1. monoclinic Cu3GaAl2Se6 in C2, (001) surface plane, top layer CuGaSe2, then CuAlSe2 and CuAlSe2, from the bulk band edges: r2SCAN surface electron affinity 4.03 eV
2. BaAuZn in Immm: r2SCAN states at the Fermi level per eV per atom of its element (Ba 5d) 0.84, states at the Fermi level per eV per atom of its element (Au 5d) 0.049, states at the Fermi level per eV per atom of its element (Zn 3d) 0.005
3. orthorhombic Sr4Pt3Ga in Pmm2: r2SCAN states at Fermi level with spin-orbit coupling 0.38 per eV per atom
4. 4H-SiC, Mn interstitial defect (Mn(i)): HSE06 zero phonon line (electron capture at charge +2) 2.28 eV, relaxation energy (electron capture at charge +2) 0.33 eV, mean phonon energy (electron capture at charge +2) 96 meV, emission peak if radiative (electron capture at charge +2) 1.94 eV